{"formula": "CuPt-ordered InAlP₂", "xc": "r2SCAN", "magnetic moment [μB/formula unit]": 0.00}
{"formula": "orthorhombic Li₂Tl₂GeTe₄", "sg": "No. 72", "xc": "r2SCAN+rVV10", "net moment [μB/formula unit]": 0.00}
{"formula": "hexagonal Y₃AlN₂ (yttrium aluminum nitride)", "sg": "No. 194", "xc": "r2SCAN", "net moment [μB per formula unit]": 0.00}
{"formula": "Fe4BiAs", "sg": "Imma", "xc": "HSE06", "remark": "another spin order may be lower", "magnetic moment [μB per formula unit]": 12.05}
{"formula": "FrTlGeBr6", "sg": "F-43m", "xc": "HSEsol", "net moment [μB per formula unit]": 0.00}
{"formula": "cubic GdB₆ (gadolinium boride)", "sg": "No. 221", "xc": "PBE", "remark": "other calculations of this phase find no net moment", "magnetic moment [μB per formula unit]": 6.76}
{"formula": "tetragonal LuMn₄Si₂H₂", "sg": "No. 136", "xc": "r2SCAN", "magnetic moment [μB per formula unit]": 0.00}
{"formula": "tetragonal Pu-Pt-Ga compound Pu₂Pt₂Ga", "sg": "No. 127", "xc": "r2SCAN", "remark": "not the ground state", "total magnetic moment [μB/formula unit]": 10.17}
{"formula": "Mn3NiSi4", "sg": "P21", "xc": "r2SCAN", "net magnetic moment per formula unit [μB]": 0.00}
{"formula": "Fe2GeO4", "sg": "Fd-3m", "xc": "PBEsol", "magnetic moment [μB per formula unit]": 8.00}
{"formula": "TiPd5Si4", "sg": "P4/mmm", "xc": "r2SCAN", "remark": "another spin order may be lower", "net moment [μB per formula unit]": 1.16}
{"formula": "MnN", "sg": "I4/mmm", "xc": "WC", "net magnetic moment per formula unit [μB]": 0.00}
{"formula": "cubic V-Co compound V₃Co", "sg": "No. 223", "xc": "r2SCAN", "net magnetic moment per formula unit [μB]": 0.00}
{"formula": "rhombohedral PbPt₄Rh₃O₈ (lead platinum rhodium oxide)", "sg": "No. 166", "xc": "r2SCAN", "magnetic moment per formula unit [μB]": 0.00}
{"formula": "CrFeGe", "sg": "Pmmn", "xc": "r2SCAN", "total magnetic moment per formula unit [μB]": 0.00}
{"formula": "BaAg3Cd2", "sg": "Cmmm", "xc": "r2SCAN", "net moment [μB/formula unit]": 0.00}
{"formula": "Heusler Co₂FeGa", "xc": "r2SCAN", "net moment per formula unit [μB]": 5.17}
{"formula": "orthorhombic TiCl₂I", "sg": "No. 63", "xc": "HSE06+D3(BJ)", "remark": "doubtful: the cell's symmetry or starting geometry may have kept it from a lower structure", "net magnetic moment per formula unit [μB]": 0.25}
{"formula": "hexagonal Fe₂O₃ (iron oxide)", "sg": "No. 194", "xc": "r2SCAN+U", "total magnetic moment [μB per formula unit]": 0.00}
{"formula": "monoclinic RbFe₂Pd₂As₂ (rubidium iron palladium arsenide)", "sg": "No. 12", "xc": "r2SCAN", "net moment per formula unit [μB]": 0.00}
{"formula": "TiV2O5", "sg": "C2/c", "xc": "r2SCAN", "total magnetic moment [μB/formula unit]": 4.0}
{"formula": "Mg12AsTe10Br", "sg": "P-42m", "xc": "r2SCAN+rVV10", "magnetic moment per formula unit [μB]": 0.00}
{"formula": "orthorhombic Y-Zn-Al compound Y₃Zn₂Al₃", "sg": "No. 63", "xc": "r2SCAN", "net moment per formula unit [μB]": 0.81}
{"formula": "monoclinic Lu₂Zn₂O₅ (lutetium zinc oxide)", "sg": "No. 14", "xc": "r2SCAN", "total magnetic moment [μB per formula unit]": 0.00}
{"formula": "trigonal MoMnP₂ (molybdenum manganese phosphide)", "sg": "No. 164", "xc": "PBEsol", "remark": "another spin order may be lower", "net magnetic moment per formula unit [μB]": 1.54}
{"formula": "rhombohedral In₆WO₁₂ (indium tungsten oxide)", "sg": "No. 148", "xc": "r2SCAN", "net magnetic moment [μB per formula unit]": 0.00}
{"formula": "orthorhombic Ta₃Mn₂Co₅B₅ (tantalum manganese cobalt boride)", "sg": "No. 59", "xc": "PBE", "remark": "another spin order may be lower", "magnetic moment [μB per formula unit]": 3.50}
{"formula": "monoclinic ZnN₄H₈Cl₂", "sg": "No. 12", "xc": "r2SCAN+D4", "net magnetic moment [μB per formula unit]": 0.00}
{"formula": "monoclinic Hg₃ZnCl₄ (mercury zinc chloride)", "sg": "No. 12", "xc": "r2SCAN+D4", "total spin moment per formula unit [μB]": 0.00}
{"formula": "cubic TlInTe₂ (thallium indium telluride)", "sg": "No. 227", "xc": "r2SCAN", "magnetic moment [μB per formula unit]": 0.00}
{"formula": "orthorhombic LiCuZrTe₃ (lithium copper zirconium telluride)", "sg": "No. 62", "xc": "r2SCAN", "net magnetic moment per formula unit [μB]": 0.00}
{"formula": "trigonal ThSiI", "sg": "No. 164", "xc": "r2SCAN+rVV10", "net moment [μB/formula unit]": 0.00}